Simulation summary

r2SCAN predicts that Y2NiAu3 [Pmm2] has an energy above hull of 114 meV/atom, a cohesive energy of 4.55 eV/atom, a states at Fermi level of 0.64 per eV per atom, an unenhanced Sommerfeld coefficient of 9.06 mJ/(mol K²), a density of 10.99 g/cm³ and a formation energy with spin-orbit coupling of -0.710 eV/atom.

r2SCAN predicts that Ti5Sn2Sb [Pbam] has an energy above hull of 90 meV/atom, a cohesive energy of 4.43 eV/atom, a states at Fermi level of 0.61 per eV per atom, an unenhanced Sommerfeld coefficient of 11.60 mJ/(mol K²), a density of 6.64 g/cm³ and a formation energy with spin-orbit coupling of -0.369 eV/atom.

r2SCAN predicts that ScNi2RuC [P4/mmm] has an energy above hull of 26 meV/atom, a cohesive energy of 5.75 eV/atom, a states at Fermi level of 0.45 per eV per atom, an unenhanced Sommerfeld coefficient of 5.30 mJ/(mol K²) and a density of 7.63 g/cm³.

r2SCAN predicts that orthoenstatite-type MgGeO3 has an isochoric heat capacity (50 K) of 8.0 J/(mol K), an isochoric heat capacity (100 K) of 30.5 J/(mol K), an isochoric heat capacity (200 K) of 68.0 J/(mol K), an isochoric heat capacity (298 K) of 89.0 J/(mol K), an isochoric heat capacity (600 K) of 112.5 J/(mol K) and an isochoric heat capacity (1000 K) of 120.0 J/(mol K).